First-principles data

At the HSE06 level, H$_\text{O}$ in a-Sc$_{0.4}$O$_{0.6}$ (mean of the individual site values, E$_F$ at the valence band top, Δμ = 0 relative to the H$_2$ and O$_2$ molecules) (remark: this method failed its lab check; a learned potential made the glass) shows an E$_{form}$ for charge state +1 of 1.11 eV, an E$_{form}$ for charge state 0 of 5.95 eV and an E$_{form}$ for charge state -1 of 10.79 eV.